MACE-MPA-0 (machine-learned potential) predicts that Co3LaB2 in P6/mmm has a unit cell volume (Z = 1) of 68.64 Å³.
r2SCAN predicts that Nb2Hf in Cmmm has a unit cell volume of 233.0 Å³ and a number of formula units Z of 4.
r2SCAN predicts that Li4K2PSb in Pmm2 has a unit cell volume (8 atoms) of 197.2 Å³.
PBEsol predicts that MoTiN2 in P-3m1 has a unit cell volume (Z = 1) of 38.41 Å³.
MACE-MPA-0+D3(BJ) (machine-learned potential) gives ZnVCaF6 in P312 a unit cell volume of 122.2 Å³ and a number of atoms in the cell of 9.
BEEF-vdW predicts that 2H-tungsten diselenide has a unit cell volume of 135.2 Å³ and a number of formula units Z of 2.
PET-MAD-S 1.6 (machine-learned potential) predicts that LuSF in Cmcm has a unit cell volume (12 atoms) of 192.1 Å³.
HSE06 predicts that ZnCdSr2O2Se2 in P3m1 has a unit cell volume of 176.0 Å³ and a number of formula units Z of 1.
PBEsol gives CuCoCa2O4 in Cmmm a unit cell volume of 186.5 Å³ and a number of formula units Z of 2.
PBEsol predicts that AlGaIn2Sb4 in I-42m has a unit cell volume of 505.8 Å³ and a number of formula units Z of 2.
HSE06 gives GaZn2SrGe in Fmm2 a unit cell volume of 409.7 Å³ and a number of atoms in the cell of 20.
r2SCAN gives In2CaTe4 in I422 a unit cell volume (14 atoms) of 485.3 Å³ and a volume per atom of 34.67 Å³.
AM05 gives Sc2PdAg in Fm-3m a unit cell volume (16 atoms) of 294.2 Å³.
SevenNet-l3i5 (machine-learned potential) predicts that Al2Ga2Sr in C2/m has a unit cell volume (20 atoms) of 441.1 Å³ and a volume per atom of 22.06 Å³.
r2SCAN+D4 predicts that S2Br3O3Cl in P3 has a unit cell volume of 256.1 Å³ and a number of formula units Z of 1.
PBEsol predicts that Ag4CuAl5 in P-6m2 has a unit cell volume (10 atoms) of 156.1 Å³.
PET-OMat-S (machine-learned potential) predicts that B2PSb in R3m has a unit cell volume (hexagonal axes) of 360.4 Å³ and a number of atoms in the cell of 24.
r2SCAN+rVV10 gives K2NiF4-type ZrSr2O4 a unit cell volume (14 atoms) of 214.6 Å³.
r2SCAN gives Cu2KSeS in I4mm a unit cell volume of 202.4 Å³ and a number of atoms in the cell of 10.
SCAN+rVV10 gives AlZn2NaSeS3 in Cm a unit cell volume of 343.2 Å³, a number of atoms in the cell of 16 and a volume per atom of 21.45 Å³.
r2SCAN+U+rVV10 predicts that TiCr2O8 in P-3m1 has a unit cell volume (Z = 1) of 146.0 Å³.
SevenNet-l3i5+D3(BJ) (machine-learned potential) gives Sn3HfS2Se6 in P3m1 a unit cell volume of 298.6 Å³ and a number of atoms in the cell of 12.
MACE-MPA-0 (machine-learned potential) gives TiFeLaCaO6 in F-43m a unit cell volume (40 atoms) of 476.0 Å³ and a volume per atom of 11.90 Å³.
LAK predicts that chalcopyrite copper gallium telluride has a unit cell volume of 464.8 Å³ and a number of atoms in the cell of 16.
PET-OMat-S (machine-learned potential) gives copper germanium sulfide in Cmc21 a unit cell volume (24 atoms) of 450.3 Å³.
PBEsol predicts that PdMoTiHf in P4mm has a unit cell volume of 65.69 Å³ and a number of formula units Z of 1.
PBEsol gives calcite-type GaBO3 in R-3c a unit cell volume (hexagonal axes) of 258.6 Å³, a number of formula units Z of 6 and a volume per atom of 8.619 Å³.
PET-MAD-S 1.6 (machine-learned potential) gives AgCaF4 in I4/mcm a unit cell volume of 329.7 Å³ and a number of atoms in the cell of 24.
SevenNet-l3i5 (machine-learned potential) predicts that Cu3Au-type Cu3Pd has a unit cell volume of 51.32 Å³ and a number of formula units Z of 1.
PBEsol predicts that Al2GaInO6 in Cm has a unit cell volume of 215.1 Å³, a number of atoms in the cell of 20 and a volume per atom of 10.75 Å³.
HSE06 gives Zn2TeSO8 in P-4m2 a unit cell volume (12 atoms) of 272.4 Å³.
r2SCAN+rVV10 gives TaCO4 in P42/mnm a unit cell volume (24 atoms) of 318.0 Å³.